Calculated properties

r2SCAN+U predicts that NiMg₂O₄ [Imma] has an average volume of magnesium atoms by Bader partitioning of 4.8 Å^3, an average volume of nickel atoms by Bader partitioning of 6.8 Å^3 and an average volume of oxygen atoms by Bader partitioning of 13.4 Å^3.
r2SCAN+rVV10 with HSE06 band edges predicts that interstitial H in BiI3 [P-31m] (in the growth that favours it most) has a defect formation energy with EF halfway between the VBM and CBM of 1.52 eV.
r2SCAN gives a (100)-oriented VTaO₅ surface [Pnma] a surface ionization energy of 8.55 eV.
HSE06 gives AlN₂H₆I₃ [C2/m] a calculated bandgap of 3.23 eV.